crystal	symmetry	case	measured	method	remark	result
PbHf0.75Ge0.25O3/SrZrO3 on SrZrO3(001)	-	-	-	a dielectric-dependent hybrid with spin–orbit coupling	-	VBO (PbHf0.75Ge0.25O3 − SrZrO3) 1.196 eV; calculated band gap of PbHf0.75Ge0.25O3 3.407 eV; calculated band gap of SrZrO3 5.925 eV
In2Sn	I4/mmm	-	-	DFT-r2SCAN	-	real part of the dielectric constant at a wavelength of 633 nm -42; imaginary relative permittivity (2nk) at 633 nm 19
α-PbO2-type GeO2	Pbcn, No. 60	missing germanium atom	-	r²SCAN with HSE06 band edges	further charges may be stable	(+1/0) level relative to the valence band maximum 1.61 eV; (+1/0) level's depth below the conduction band minimum 2.37 eV; (0/-1) level relative to the valence band maximum 1.82 eV; (0/-1) level's depth below the conduction band minimum 2.16 eV; (-1/-2) level relative to the valence band maximum 2.13 eV; (-1/-2) level's depth below the conduction band minimum 1.85 eV
Tl3O4	Fd-3m, No. 227	-	-	DFT-r2SCAN	-	Vzz(O) 4.17 ×10²¹ V/m²; asymmetry parameter η of the O EFG tensor 0.00; unsigned quadrupole coupling constant (QCC) of O 2.58 MHz; highest nuclear quadrupole resonance frequency of oxygen 0.775 MHz
B2 OsSi	-	ruthenium atom occupying an osmium lattice site, substituted fraction x = 1/16	-	DFT-r2SCAN	-	electronic density of states near the Fermi level (within about 0.4 eV) 0.126 states/eV per atom
perovskite KNiF3	-	-	ordered moment = 2.2 μB (perovskite, for Ni)	LAK	-	μ_spin(Ni) 1.72 μ_B
Pb2NbO2(SeO3)2Cl	P2_1, No. 4	nitrogen atom occupying an oxygen lattice site, 2a site at (0.44, 0.22, 0.37)	-	r²SCAN with HSE06 band edges	further charges may be stable	(+3/0) level relative to the valence band maximum 1.36 eV; (+3/0) level's depth below the conduction band minimum 2.23 eV; (0/-1) level relative to the valence band maximum 1.41 eV; (0/-1) level's depth below the conduction band minimum 2.19 eV
A15 Ta3Au	-	+0.5% strain applied along the [001] axis	-	PBEsol+SOC	-	electronic density of states near the Fermi level (within about 0.2 eV) 1.361 states/eV per atom